DFT results

Task: estimate the DFT-PBE result for rhombohedral MgZn4Te5 [R3m].
Answer: unit cell volume (hexagonal axes) 914.2 Å³, number of formula units Z 3 and volume per atom 30.47 Å³

Q: What does r2SCAN+rVV10 give for monoclinic Se8TeO3 [C2]?
A: The unit cell volume is 576.0 Å³, the number of atoms in the cell is 24 and the volume per atom is 24.00 Å³.

Q: What does DFT-r2SCAN give for monoclinic SnHf2SiO8 [C2/m]?
A: The unit cell volume is 268.0 Å³ and the number of formula units Z is 2.

Q: What does RPBE give for B2 NiSi [Pm-3m]?
A: The unit cell volume (Z = 1) is 23.52 Å³.

Task: estimate the r2SCAN+rVV10 result for monoclinic Zn2OS [P21].
Answer: unit cell volume 1246 Å³ and number of atoms in the cell 80

Q: What does DFT-r2SCAN give for triclinic ZnAl3O5 [P-1]?
A: The unit cell volume is 486.0 Å³ and the number of atoms in the cell is 54.

Task: estimate the DFT-PBEsol result for SnGeSi6 [P3m1].
Answer: unit cell volume 175.1 Å³, number of formula units Z 1 and volume per atom 21.89 Å³

Q: What does DFT-r2SCAN give for tetragonal NbAu4Ag [P4/mmm]?
A: The unit cell volume (Z = 1) is 104.9 Å³ and the volume per atom is 17.48 Å³.

Task: estimate the DFT-PBEsol result for hexagonal La2Zn6Sn3 [P-62m].
Answer: unit cell volume (Z = 1) 233.6 Å³ and volume per atom 21.23 Å³

Task: estimate the DFT (LDA) result for BaIr2Sb2 [I4/mmm].
Answer: unit cell volume (10 atoms) 237.1 Å³

Q: What does MACE-MPA-0 (machine-learned potential) give for tetragonal CoNiAg4 [P4/mmm]?
A: The unit cell volume is 94.11 Å³, the number of formula units Z is 1 and the volume per atom is 15.69 Å³.

Task: estimate the SevenNet-l3i5 (machine-learned potential) result for TiNiC [P-62m].
Answer: unit cell volume 89.68 Å³ and number of atoms in the cell 9

Task: estimate the DFT-r2SCAN result for cubic LiPrPtSn [F-43m].
Answer: unit cell volume 356.5 Å³ and number of formula units Z 4

Q: What does DFT-PBEsol give for tetragonal Zr5S4 [I4/m]?
A: The unit cell volume is 358.2 Å³ and the number of atoms in the cell is 18.

Task: estimate the r2SCAN+U+rVV10 result for trigonal TlCeVCl6 [P-31c].
Answer: unit cell volume (18 atoms) 544.7 Å³

Q: What does DFT-r2SCAN give for monoclinic Si6CSn5 [C2]?
A: The unit cell volume (Z = 2) is 561.5 Å³ and the volume per atom is 23.39 Å³.

Task: estimate the DFT-r2SCAN result for hexagonal MnGe [P6/mmm].
Answer: unit cell volume (Z = 3) 91.18 Å³

Task: estimate the DFT-PBE result for beta-tin Si [I41/amd].
Answer: unit cell volume 61.37 Å³ and number of atoms in the cell 4

Q: What does rVV10 give for orthorhombic MgSn2O3 [Pmmn]?
A: The unit cell volume is 221.4 Å³ and the number of formula units Z is 2.

Q: What does EAM (force field) give for tetragonal Cu4NiAgAl6 [I4/mmm] (remark: doubtful: it relaxed to a cell whose proportions differ from the given one's by over 8%)?
A: The unit cell volume (Z = 2) is 365.0 Å³.

Q: What does PBEsol+D3(BJ) give for trigonal InGa3N2As2 [P3m1]?
A: The unit cell volume is 137.0 Å³ and the number of formula units Z is 1.

Task: estimate the r2SCAN+rVV10 result for tetragonal CaFeB [P4/nmm].
Answer: unit cell volume 105.1 Å³ and number of formula units Z 2

Q: What does DFT (LDA) give for tetragonal InAlAsSb [P4/mmm]?
A: The unit cell volume (4 atoms) is 89.33 Å³.

Q: What does r2SCAN+rVV10 give for monoclinic K2SrThS4 [P2/m]?
A: The unit cell volume (8 atoms) is 227.2 Å³.